Calculated properties

Q: What does the RPA on the spins' coupling (on r2SCAN+U's orbitals) give for MoTl$_{2}$F$_{6}$ [P-3m1] (remark: too small to rank the orders)?
A: The lead of parallel spins by the RPA is 0.0 meV per magnetic atom.

Q: What does the RPA on the spins' coupling (on r2SCAN+U's orbitals) give for CoF3 [C2/c]?
A: The lead of parallel spins by the RPA is -103 meV per magnetic atom and the coupling across one anion by the RPA is -17.1 meV.

Task: estimate the the RPA on the spins' coupling (on r2SCAN+U's orbitals) result for Li$_{3}$Cr$_{2}$P$_{2}$O$_{8}$F$_{2}$ [P-1] (remark: too small to rank the orders).
Answer: lead of parallel spins by the RPA -1 meV per magnetic atom